Computed values

| Crystal | Symmetry | Theory | Remark | Computed band gap [eV] |
|---|---|---|---|---|
| orthorhombic Mg2NbN3 | Fddd | DFT (r2SCAN) | - | 1.2 |
| tetragonal SrMg2Bi2 | I4/mmm | MN15-L | doubtful: the gap is so narrow that the bands may be crossed or inverted | 0.1 |
| CsK2Cl3 | P-3m1 | hybrid DFT (HSE06) | - | 6.2 |
| LiCr2TiO6 | P1 | hybrid DFT (HSE06) | - | 1.9 |